According to HSE06, CaNbO4 (P-1) has a calculated electronic band gap of 4.71 eV. At the r2SCAN level, Y6Mg23Rh (Fm-3m) shows a volume per atom of 24.4 Å^3/atom.